Simulation summary

formula	space group	functional	result
ordered Ba0.5Sr0.5Te	P4/mmm, No. 123	SCAN	mean atomic volume 41.0 A^3/atom
Cr2C	P-3m1	r2SCAN meta-GGA	imaginary part of the interband dielectric function at 0.5 eV 65; imaginary part of the interband dielectric function at 0.75 eV 28; imaginary part of the interband dielectric function at 1 eV 26; imaginary part of the interband dielectric function at 1.25 eV 34; imaginary part of the interband dielectric function at 1.5 eV 35; imaginary part of the interband dielectric function at 2 eV 32
TaNbIr2Sn2	Pm	r2SCAN meta-GGA	energy above the convex hull 0.0 meV per atom; cohesive energy E_c 6.50 eV atom⁻¹; D_calc 12.49 g/cc; ΔE_f with SOC -0.637 eV atom⁻¹
ZnPtRhY	F-43m, No. 216	r2SCAN meta-GGA	mean atomic volume 17.0 A^3/atom